{"formula": "tetragonal ZrNb2Cd intermetallic", "sg": "P42/mmc, tetragonal", "xc": "PBEsol+DMFT", "γ [mJ/(mol K²)]": 16.236}
{"formula": "tetragonal ordered Y2Hf0.5Ti0.5IrSi2", "sg": "I-42m, tetragonal", "xc": "PBEsol+DMFT", "γ [mJ/(mol K²)]": 20.088}
{"formula": "1T-VTe2", "sg": "P-3m1", "case": "+6.75% shear strain between [1-100] and [11-20]", "xc": "PBEsol+DMFT", "γ [mJ/(mol K²)]": 19.932}
{"formula": "triclinic Pd2CuZn intermetallic", "sg": "P-1, triclinic", "xc": "PBEsol+DMFT", "γ [mJ/(mol K²)]": 2.988}
{"formula": "monoclinic TaNbVWTe8", "sg": "Cm, monoclinic", "case": "+3% (100) biaxial strain", "xc": "PBEsol+DMFT", "γ [mJ/(mol K²)]": 43.68}
{"formula": "orthorhombic Ca2CoZn2 intermetallic", "sg": "Immm, orthorhombic", "case": "at the lattice parameters of Ca2PdZn2", "xc": "PBEsol+DMFT", "γ [mJ/(mol K²)]": 13.900}
{"formula": "fcc Ru", "xc": "PBEsol+DMFT", "γ [mJ/(mol K²)]": 3.145, "measured": "Ru (A3, P63/mmc): Sommerfeld coefficient 2.8 mJ/(mol K²)"}
{"formula": "Ni2AuIn4 intermetallic", "case": "slab cut parallel to the (10-11) plane, thickness ≈ 7 Å, indices referred to the ordered cell, Bi substituted for the outermost In", "xc": "PBEsol+DMFT", "γ [mJ/(mol K²)]": 9.772}
{"formula": "tetragonal Ti6C2N", "sg": "P42/mnm, tetragonal", "xc": "PBEsol+DMFT", "γ [mJ/(mol K²)]": 18.639}
{"formula": "trigonal CoPdNi4 intermetallic", "sg": "P3m1, trigonal", "case": "-1.2% uniaxial deformation along [11-20]", "xc": "PBEsol+DMFT", "γ [mJ/(mol K²)]": 113.76}
{"formula": "cubic Ni2CoSn intermetallic", "sg": "F-43m, cubic", "xc": "PBEsol+DMFT", "γ [mJ/(mol K²)]": 10.332}
{"formula": "orthorhombic W2Mo intermetallic", "sg": "Cmcm, orthorhombic", "case": "(001) face, film thickness 8.9 Å", "xc": "PBEsol+DMFT", "γ [mJ/(mol K²)]": 5.964}
{"formula": "trigonal vanadium niobium phosphide VNbP2", "sg": "P-3m1, trigonal", "xc": "PBEsol+DMFT", "γ [mJ/(mol K²)]": 7.352}
{"formula": "tetragonal Y2NiGa intermetallic", "sg": "P4/mmm, tetragonal", "case": "at the lattice parameters of Sc2NiGa", "xc": "PBEsol+DMFT", "γ [mJ/(mol K²)]": 5.008}
{"formula": "tetragonal calcium iron platinum silicide CaFePtSi2", "sg": "I-4m2, tetragonal", "xc": "PBEsol+DMFT", "γ [mJ/(mol K²)]": 6.510}
{"formula": "Ti3VS8", "sg": "Immm", "xc": "PBEsol+DMFT", "γ [mJ/(mol K²)]": 26.87}